Computed values

Within r2SCAN+U+rVV10, monoclinic Br6CsMgTi (C2) is found to have a ΔEf of -1.7 eV/atom.